{"formula": "NaSbAt4", "sg": "C2/m", "xc": "r²SCAN+rVV10", "energy above hull [meV/atom]": 25, "density [g/cm³]": 6.62, "formation energy with spin-orbit coupling [eV/atom]": -0.459}
{"formula": "rhombohedral sodium gallium telluride (NaGa3Te5)", "sg": "R32, rhombohedral", "xc": "r²SCAN+rVV10", "energy above hull [meV/atom]": 0.0, "cohesive energy [eV/atom]": 3.09, "density [g/cm³]": 5.25, "formation energy with spin-orbit coupling [eV/atom]": -0.554}
{"formula": "Sr2InS4", "sg": "P-1", "xc": "r²SCAN+rVV10", "energy above hull [meV/atom]": 34, "cohesive energy [eV/atom]": 4.37, "density [g/cm³]": 3.95}
{"formula": "CaGa2As2", "sg": "R-3m", "xc": "r²SCAN", "energy above hull [meV/atom]": 0.0, "cohesive energy [eV/atom]": 3.48, "density [g/cm³]": 4.77, "observed": "CaGa2As2 (trigonal): density = 4.793 g/cm³ (200 K, calculated from X-ray cell)"}
{"formula": "triclinic C15H13BrO5S", "sg": "P-1, triclinic", "xc": "r²SCAN+rVV10", "energy above hull [meV/atom]": 276, "cohesive energy [eV/atom]": 4.94, "density [g/cm³]": 1.80}
{"formula": "monoclinic Na2SrMgP2O8", "sg": "P2_1/c, monoclinic", "xc": "r²SCAN", "energy above hull [meV/atom]": 0.0, "cohesive energy [eV/atom]": 5.32, "density [g/cm³]": 3.57}
{"formula": "orthorhombic Ag4ClF3", "sg": "Pmmn, orthorhombic", "xc": "r²SCAN", "energy above hull [meV/atom]": 17, "cohesive energy [eV/atom]": 2.94, "density [g/cm³]": 6.72}
{"formula": "triclinic C21H24O11", "sg": "P1, triclinic", "xc": "r²SCAN+rVV10", "energy above hull [meV/atom]": 222, "cohesive energy [eV/atom]": 4.87, "density [g/cm³]": 1.42}
{"formula": "monoclinic rubidium sodium uranium chloride (Rb2NaUCl8)", "sg": "P2/m, monoclinic", "xc": "r²SCAN+U", "energy above hull [meV/atom]": 92, "density [g/cm³]": 2.67}
{"formula": "LaY2Au", "sg": "Pnma", "xc": "r²SCAN", "energy above hull [meV/atom]": 56, "cohesive energy [eV/atom]": 4.37, "density [g/cm³]": 6.92, "formation energy with spin-orbit coupling [eV/atom]": -0.501}
{"formula": "LiUNbO6", "sg": "P21/c", "xc": "r²SCAN", "energy above hull [meV/atom]": 0.0, "cohesive energy [eV/atom]": 6.40, "density [g/cm³]": 5.89, "formation energy with spin-orbit coupling [eV/atom]": -3.022}
{"formula": "C2H2CaO4", "sg": "P43212", "xc": "r²SCAN+rVV10", "energy above hull [meV/atom]": 147, "cohesive energy [eV/atom]": 5.34, "density [g/cm³]": 2.10}
{"formula": "cubic cesium lead uranium sulfide (Cs4PbU3S12)", "sg": "Im-3m, cubic", "xc": "r²SCAN+rVV10", "energy above hull [meV/atom]": 28, "cohesive energy [eV/atom]": 4.46, "density [g/cm³]": 5.28, "formation energy with spin-orbit coupling [eV/atom]": -1.407}
{"formula": "triclinic CuRbHF6", "sg": "P1, triclinic", "xc": "r²SCAN", "energy above hull [meV/atom]": 39, "cohesive energy [eV/atom]": 3.17, "density [g/cm³]": 3.35}
{"formula": "Li2Ta2O3F6", "sg": "P3121", "xc": "r²SCAN", "energy above hull [meV/atom]": 0.0, "cohesive energy [eV/atom]": 5.87, "density [g/cm³]": 4.70, "formation energy with spin-orbit coupling [eV/atom]": -3.335}
{"formula": "orthorhombic rubidium scandium chromium oxide (RbScCr2O8)", "sg": "Pnma, orthorhombic", "xc": "r²SCAN", "energy above hull [meV/atom]": 6, "cohesive energy [eV/atom]": 5.24, "density [g/cm³]": 3.25}
{"formula": "tetragonal Mg4RbSb2As", "sg": "P4/mmm, tetragonal", "xc": "r²SCAN+rVV10", "energy above hull [meV/atom]": 31, "cohesive energy [eV/atom]": 2.76, "density [g/cm³]": 3.62, "formation energy with spin-orbit coupling [eV/atom]": -0.664}
{"formula": "rhombohedral lithium thallium silver chloride (Li2TlAgCl6)", "sg": "R3, rhombohedral", "xc": "r²SCAN", "energy above hull [meV/atom]": 6, "cohesive energy [eV/atom]": 2.89, "density [g/cm³]": 4.01, "formation energy with spin-orbit coupling [eV/atom]": -1.295}
{"formula": "PbNdInCl6", "sg": "P-31c", "xc": "r²SCAN+rVV10", "remark": "4f levels left out", "energy above hull [meV/atom]": 96, "density [g/cm³]": 3.79, "formation energy with spin-orbit coupling [eV/atom]": -1.813}
{"formula": "LiBa2CuP2", "sg": "P-6m2", "xc": "r²SCAN", "energy above hull [meV/atom]": 22, "cohesive energy [eV/atom]": 3.69, "density [g/cm³]": 4.63}
{"formula": "scheelite-type YAsO4", "xc": "r²SCAN", "energy above hull [meV/atom]": 7, "cohesive energy [eV/atom]": 5.67, "density [g/cm³]": 5.41, "observed": "YAsO4 (chernovite, I41/amd): density = 4.866 g/cm³ (single crystal, calculated from X-ray cell)"}
{"formula": "monoclinic potassium praseodymium promethium oxide (K3Pr2PmO6)", "sg": "C2/m, monoclinic", "xc": "r²SCAN", "remark": "4f levels left out", "energy above hull [meV/atom]": 1, "density [g/cm³]": 4.95}
{"formula": "1:2 ordered perovskite Nb2CoBa3O9", "xc": "r²SCAN+U", "energy above hull [meV/atom]": 0.0, "density [g/cm³]": 6.45}
{"formula": "orthorhombic strontium bromide (SrBr2)", "sg": "Pnma, orthorhombic", "xc": "r²SCAN+rVV10", "energy above hull [meV/atom]": 12, "cohesive energy [eV/atom]": 4.05, "density [g/cm³]": 4.02, "observed": "SrBr2 (P4/n): cohesive energy = 271.8 kcal/mol (298 K), density = 4.216 g/cm³ (297 K)"}